Computed values

* orthorhombic Mo<sub>5</sub>Ta<sub>6</sub>Ti (Cmmm): r²SCAN average Bader volume of Ti 10.8 Å³, average Bader volume of Ta 16.4 Å³, average Bader volume of Mo 18.4 Å³
* orthorhombic FeLa<sub>3</sub>LiO<sub>8</sub>Sr (Amm2): r2SCAN+U average Bader volume of Li 2.7 Å³, average Bader volume of Sr 15.6 Å³, average Bader volume of La 17.8 Å³, average Bader volume of Fe 6.7 Å³, average Bader volume of O 13.1 Å³
* rhombohedral HgMnSe<sub>2</sub> (R-3m): r2SCAN+rVV10 average Bader volume of Hg 31.0 Å³, average Bader volume of Mn 10.1 Å³, average Bader volume of Se 25.5 Å³
* triclinic BaCo<sub>2</sub>O<sub>14</sub>P<sub>4</sub> (P-1): r2SCAN+U average Bader volume of Ba 25.0 Å³, average Bader volume of Co 7.5 Å³, average Bader volume of P 2.8 Å³, average Bader volume of O 15.1 Å³
* tetragonal H<sub>5</sub>K<sub>3</sub>Ni (P4/mbm): r²SCAN average Bader volume of K 21.8 Å³, average Bader volume of Ni 20.0 Å³, average Bader volume of H 12.4 Å³
* cubic H<sub>6</sub>Na<sub>2</sub>Ni (Fm-3m): r²SCAN average Bader volume of Na 9.1 Å³, average Bader volume of Ni 11.6 Å³, average Bader volume of H 9.5 Å³
* rhombohedral AgBRh<sub>2</sub> (R-3m): r²SCAN average Bader volume of Rh 14.9 Å³, average Bader volume of Ag 16.3 Å³, average Bader volume of B 5.9 Å³
* tetragonal Bi<sub>3</sub>GePd<sub>4</sub>Sr<sub>2</sub> (P-4m2): r²SCAN average Bader volume of Sr 20.2 Å³, average Bader volume of Pd 23.4 Å³, average Bader volume of Ge 22.6 Å³, average Bader volume of Bi 28.3 Å³
* tetragonal Ba<sub>3</sub>MoO<sub>15</sub>Ta<sub>4</sub> (P4/mbm): r2SCAN+U average Bader volume of Ba 22.3 Å³, average Bader volume of Ta 9.1 Å³, average Bader volume of Mo 10.5 Å³, average Bader volume of O 13.6 Å³
* trigonal AgKO<sub>4</sub>S (P31c): r²SCAN average Bader volume of K 20.6 Å³, average Bader volume of Ag 22.3 Å³, average Bader volume of S 3.6 Å³, average Bader volume of O 16.2 Å³
* tetragonal ordered Zr<sub>0.5</sub>Ti<sub>0.5</sub>Al (P4/mmm): r²SCAN average Bader volume of Zr 17.3 Å³, average Bader volume of Ti 13.4 Å³, average Bader volume of Al 20.2 Å³
* rhombohedral CaLa<sub>4</sub>S<sub>8</sub>Y<sub>3</sub> (R-3m): r²SCAN average Bader volume of Ca 12.9 Å³, average Bader volume of La 22.9 Å³, average Bader volume of Y 15.4 Å³, average Bader volume of S 28.0 Å³
* hexagonal Ga<sub>3</sub>MgTi<sub>5</sub> (P6<sub>3</sub>/mcm): r²SCAN average Bader volume of Mg 6.2 Å³, average Bader volume of Ti 13.0 Å³, average Bader volume of Ga 25.0 Å³
* SrCa2Ag (P4mm): r²SCAN average Bader volume of Sr 26.6 Å³, average Bader volume of Ca 36.9 Å³, average Bader volume of Ag 45.2 Å³
* hexagonal CaIn<sub>2</sub>Pd<sub>3</sub> (P6<sub>3</sub>/mmc): r²SCAN average Bader volume of Ca 13.2 Å³, average Bader volume of Pd 21.5 Å³, average Bader volume of In 19.3 Å³
* Mn3Ga2Al2 (C2/m): r²SCAN average Bader volume of Mn 14.1 Å³, average Bader volume of Ga 16.2 Å³, average Bader volume of Al 12.0 Å³
* monoclinic CrF<sub>6</sub>MnSb (C2/c): r2SCAN+U average Bader volume of Mn 10.3 Å³, average Bader volume of Cr 11.3 Å³, average Bader volume of Sb 26.9 Å³, average Bader volume of F 16.2 Å³
* triclinic MgMnNiO<sub>12</sub>Ti<sub>4</sub>Zn (P1): r2SCAN+U average Bader volume of Mg 4.7 Å³, average Bader volume of Zn 8.9 Å³, average Bader volume of Ni 9.0 Å³, average Bader volume of Mn 9.5 Å³, average Bader volume of Ti 6.9 Å³, average Bader volume of O 12.4 Å³
* orthorhombic Cu<sub>3</sub>La<sub>2</sub>Pd (Fmmm): r²SCAN average Bader volume of La 22.4 Å³, average Bader volume of Pd 24.6 Å³, average Bader volume of Cu 19.1 Å³
* hexagonal F<sub>6</sub>GdK<sub>2</sub> (P-62m): r²SCAN average Bader volume of K 18.2 Å³, average Bader volume of Gd 13.3 Å³, average Bader volume of F 14.6 Å³
* triclinic C<sub>10</sub>H<sub>12</sub>Br<sub>4</sub>Cl<sub>2</sub>CuN<sub>2</sub>O (P-1): r2SCAN+rVV10 average Bader volume of N 13.3 Å³, average Bader volume of H 4.6 Å³, average Bader volume of Cu 14.4 Å³, average Bader volume of C 10.4 Å³, average Bader volume of O 20.3 Å³, average Bader volume of Br 37.9 Å³
* orthorhombic Ag<sub>2</sub>F<sub>5</sub>Rh (Cmcm): r²SCAN average Bader volume of Ag 21.2 Å³, average Bader volume of Rh 12.1 Å³, average Bader volume of F 13.7 Å³
* orthorhombic CoFe<sub>14</sub>Mn (Cmmm): r²SCAN average Bader volume of Mn 11.4 Å³, average Bader volume of Fe 11.9 Å³, average Bader volume of Co 12.4 Å³
* monoclinic CoGaSn (C2/m): r²SCAN average Bader volume of Co 13.8 Å³, average Bader volume of Ga 15.8 Å³, average Bader volume of Sn 19.1 Å³
* cubic Ba<sub>4</sub>O<sub>12</sub>PbZr<sub>3</sub> (Im-3m): r²SCAN average Bader volume of Ba 22.8 Å³, average Bader volume of Pb 12.8 Å³, average Bader volume of Zr 9.9 Å³, average Bader volume of O 14.0 Å³
* hexagonal AuCu<sub>6</sub>Si (P-6m2): r²SCAN average Bader volume of Cu 11.2 Å³, average Bader volume of Au 17.5 Å³, average Bader volume of Si 14.4 Å³
* LaAuSn2 (P21/m): r²SCAN average Bader volume of La 24.1 Å³, average Bader volume of Au 27.3 Å³, average Bader volume of Sn 27.6 Å³
* monoclinic Ba<sub>5</sub>Co<sub>5</sub>FO<sub>13</sub> (Cc): r2SCAN+U average Bader volume of Ba 22.8 Å³, average Bader volume of Co 8.0 Å³, average Bader volume of O 13.2 Å³, average Bader volume of F 18.0 Å³
* Ba6As2I3Cl (C2/m): r2SCAN+rVV10 average Bader volume of Ba 30.8 Å³, average Bader volume of As 46.7 Å³, average Bader volume of I 52.1 Å³, average Bader volume of Cl 34.7 Å³
* monoclinic CoSe<sub>3</sub>Y<sub>4</sub> (P2/c): r²SCAN average Bader volume of Y 16.4 Å³, average Bader volume of Co 30.1 Å³, average Bader volume of Se 32.6 Å³
* monoclinic BaGeMoO<sub>5</sub> (C2/c): r2SCAN+U average Bader volume of Ba 23.1 Å³, average Bader volume of Ge 8.0 Å³, average Bader volume of Mo 10.9 Å³, average Bader volume of O 14.5 Å³
* cubic F<sub>6</sub>HoKRb<sub>2</sub> (Fm-3m): r²SCAN average Bader volume of Rb 29.5 Å³, average Bader volume of K 17.6 Å³, average Bader volume of Ho 12.6 Å³, average Bader volume of F 18.5 Å³